DFT results

Compound	Space group	System	experimental value	Theory	γ [mJ/(mol K²)]
Pt$_{8}$NiAg	P2/m	-	-	PBEsol+DMFT	46.31
CoNi$_{7}$	Fm$\bar{3}$m	-	-	PBEsol+DMFT	197.60
CuAgB$_{2}$Se$_{4}$	P$\bar{1}$	-	-	PBEsol+DMFT	3.104
L21 TiMn$_{2}$Al	-	-	-	PBEsol+DMFT	45.60
Co$_{2}$B	I4/mcm	-	Sommerfeld coefficient 13.401 mJ/(mol K²)	PBEsol+DMFT	32.49
RhCo$_{6}$Pt	P$\bar{6}$m2	-	-	PBEsol+DMFT	131.36
CoCu$_{4}$In	F$\bar{4}$3m	-	-	PBEsol+DMFT	43.716
V$_{6}$AgSe$_{8}$	R$\bar{3}$	-	-	PBEsol+DMFT	38.49
Mn2Fe3Al4	P-3m1	at 4 GPa	-	PBEsol+DMFT	88.812
Cr$_{4}$Al$_{3}$	I4/mmm	-	-	PBEsol+DMFT	32.046
ScTi2Mn3	P4/mmm	-	-	PBEsol+DMFT	45.366
CaLaRhPt	Amm2	-	-	PBEsol+DMFT	1.924
IrCo2Ga	F-43m	(110) surface, 4.1 Å film	-	PBEsol+DMFT	83.64
Co$_{4}$PtNi$_{4}$	I4/mmm	-	-	PBEsol+DMFT	192.78
ZrFeRhGa	F$\bar{4}$3m	(110) surface, film 4.3 angstroms in thickness	-	PBEsol+DMFT	30.032
Zr5Ti3O4	Cm	-	-	PBEsol+DMFT	10.66